First-principles data

Na2SrHgSb2 in Pmn21 / r2SCAN+rVV10 / ΔEf -0.68 eV/atom
NaNbSe2 in P63/mmc / r2SCAN / energy cost of selenium loss to the elemental solid 1.92 eV per Se atom